Calculated properties

r2SCAN meta-GGA run on LiMnF3 (space group R3c) finished: unit cell volume (hexagonal axes) = 327.0 Å³, number of formula units Z = 6